Computed values

## CrB-type ScGa (110), Sc termination above Ga
r2SCAN results
work function: 2.7 eV

## Cu3 F8 Sn1 (#21)
r²SCAN+U results
nearest neighbours (Cu–F): 1.88 Å
nearest neighbours (Sn–F): 1.98 Å

## C2 La2 Se1 (#15)
r2SCAN results
resistivity times mean free path along worst axis: 178 ×10⁻¹⁶ Ω m²

## CsNaTiO3 (Cmcm), Al on Ti's site
r²SCAN with HSE06 band edges results
unpaired electrons (charge +1): 0.00
unpaired electrons (charge 0): 1
unpaired electrons (charge -1): 0.00

## Co1 Cr2 Ir1 (#123)
r2SCAN results
permittivity at 633 nm (ε1): 7.7
permittivity at 633 nm (ε2): 28

## Ag1 Ca2 Pd4 Sn3 (#115)
r2SCAN results
states at the Fermi level: 0.45 per eV per atom

## S1 Si2 Ti6 (#189)
r2SCAN results
unscreened plasma energy of free electrons: 1.87 eV
least unscreened plasma energy over polarisations: 1.76 eV
lowest plasmon: 8.63 eV
plasmonic quality −ε1/ε2 at 633 nm: 0.33
sunlight absorbed by an opaque piece: 41 %
daylight through a 10 nm film: 29 %

## Cl6 Pt1 S2 (#2)
r²SCAN+rVV10 results
electrons per atom (filled shells, Pt 5d): 8.5
band centre from the valence band top (filled shells, Pt 5d): -2.20 eV
electrons per atom (filled shells, S 3p): 3.6
electrons per atom (filled shells, Cl 3p): 5.2
band centre from the valence band top (filled shells, Cl 3p): -3.00 eV